DFT results

At the r2SCAN meta-GGA level, TlAlGe2O6 in I41/a shows a total spin moment per formula unit of 0.00 μB.
According to r2SCAN meta-GGA, K2CdThO4 in P2/m has a total spin moment per formula unit of 0.00 μB.
At the r2SCAN meta-GGA level, CoMnSi2N4 in I-4 shows a total spin moment per formula unit of 2.0 μB.
At the r²SCAN+rVV10 level, Rb4Cu4Br11 in P4/mmm shows a total spin moment per formula unit of 0.4 μB.
At the r2SCAN meta-GGA level, ScRh2Sn in Fm-3m shows a total spin moment per formula unit of 0.7 μB.
At the r²SCAN+rVV10 level, Mn2(NH3)S2 in P21/m shows a total spin moment per formula unit of 0.00 μB.
According to r²SCAN+rVV10, LiTa2O5(OH) in P1 has a total spin moment per formula unit of 0.00 μB.
According to r2SCAN meta-GGA, Y5Ga2Te in I4/mcm has a total spin moment per formula unit of 3.02 μB.